Calculated properties

Task: estimate the r2SCAN+rVV10 result for Nb(110) on top of YScO3(100), coincidence cell 2 (remark: this method failed a lab check: work of separation).
Answer: W_sep 2.16 J/m^2

Task: estimate the r2SCAN+rVV10 result for rhombohedral Al2O3(0001) on top of Bi2Te2Se(0001).
Answer: W_sep 0.351 J/m^2, shortest nearest-neighbour distance across the interface 2.99 angstrom and interface dipole potential 0.554 eV

Task: estimate the r2SCAN+rVV10 result for Y5Si3(10-10) on top of Hf2Si(101).
Answer: W_sep 3.14 J/m^2, shortest nearest-neighbour distance across the interface 2.43 angstrom and ΔΦ (Y5Si3 relative to Hf2Si) -0.47 eV

Q: What does r2SCAN+rVV10 give for FeCo(110) on top of TiC(100)?
A: The W_sep is 3.31 J/m^2, the shortest nearest-neighbour distance across the interface is 2.00 angstrom and the ΔΦ (FeCo relative to TiC) is 0.392 eV.

Task: estimate the r2SCAN+rVV10 result for Im-3m Ta(110) on I-42d ZnGeAs2(110) (remark: this method failed a lab check: work of separation).
Answer: W_sep 2.96 J/m^2

Q: What does r2SCAN+rVV10 give for Ag2SeO4(011) on top of tetragonal GeO2(110)?
A: The W_sep is 1.00 J/m^2, the shortest nearest-neighbour distance across the interface is 2.02 angstrom and the interface dipole potential is -1.64 eV.

Task: estimate the r2SCAN+rVV10 result for HgCdTe2(100) [zincblende (110)] on top of BiOCl(001).
Answer: W_sep 0.196 J/m^2, shortest nearest-neighbour distance across the interface 3.60 angstrom and interface dipole potential -0.101 eV

Q: What does r2SCAN+rVV10 give for an Ag(111)/La2SiO5(100) (X1 oxyorthosilicate structure) stack (remark: this method failed a lab check: a work of adhesion's change between two substrates)?
A: The W_sep is 0.77 J/m^2, the W_adh (upper limit 2 × metal surface energy) is 0.77 J/m^2 and the angle of contact is 112 deg.

Task: estimate the r2SCAN+rVV10 result for Pm-3n W(100) on R-3c Fe2O3(10-11) (remark: this method failed a lab check: work of separation).
Answer: W_sep 3.38 J/m^2

Q: What does r2SCAN+rVV10 give for ZnPtF6(11-20) on top of NaCl(100)?
A: The W_sep is 0.45 J/m^2, the shortest nearest-neighbour distance across the interface is 2.21 angstrom and the interface dipole potential is 1.36 eV.

Q: What does r2SCAN+rVV10 give for KMgF3(100) on top of LaOF(001)?
A: The W_sep is 1.47 J/m^2, the shortest nearest-neighbour distance across the interface is 1.88 angstrom and the interface dipole potential is -1.88 eV.

Q: What does r2SCAN+rVV10 give for P6/mmm TiB2(0001) on Pnma Sb2S3(100) (remark: this method failed a lab check: work of separation)?
A: The W_sep is 3.38 J/m^2.